## NaBi(TeO3)2 (R3, No. 146)
r²SCAN results
net magnetic moment per formula unit: 0.00 μB

## NaSiO(OH)3 (R-3)
r²SCAN+rVV10 results
net magnetic moment per formula unit: 0.00 μB